Calculated properties

- amorphous silicon-nitrogen-oxygen (36.4 at.% Si, 18.2 at.% N and 45.5 at.% O), Te$_\text{Si}$, averaged over sites: hybrid DFT (HSE06) (remark: this method missed its lab check in oxides; a learned potential made the glass; HSE06 spreads holes too much in silica; only 3 of 6 sites gave a value) vertical level above valence band (charge +1 to 0) 1.81 eV, vertical level below conduction band (charge +1 to 0) 3.85 eV